First-principles data

monoclinic CrSn(SO4)2 [No. 12] | r²SCAN+U | V/N 13.5 Å³/atom
orthorhombic AgPS [No. 62], at 1 GPa | PBEsol | V/N 19.8 Å³/atom
tetragonal ordered Sn0.5Si0.5O2 [No. 82], at 2.5 GPa | r2SCAN | V/N 15.9 Å³/atom
triclinic Cs2VI4Br2 [No. 2] | r²SCAN+U+rVV10 | V/N 38.5 Å³/atom
CaZnO2 [Pmmn] | PBEsol | V/N 11.6 Å³/atom
trigonal Ti4TaCrB4 [No. 156] | PBEsol | V/N 12.9 Å³/atom
monoclinic Hf2Cr4Zn3C3 [No. 15] | r2SCAN | V/N 12.4 Å³/atom
triclinic CuClF2 [No. 2] | r²SCAN+rVV10 | V/N 16.2 Å³/atom
Mn2SnSe4 [Pnma] | r²SCAN+rVV10 | V/N 24.3 Å³/atom
Mo2CoNi [Pmmm] | r2SCAN | V/N 13.0 Å³/atom
trigonal HfRuI6 [No. 162], -1.5% biaxial strain in the (0001) plane | HSE06+D3 | V/N 36.9 Å³/atom
orthorhombic AlBN2 [No. 25], at 8 GPa | rev-vdW-DF2 | V/N 9.4 Å³/atom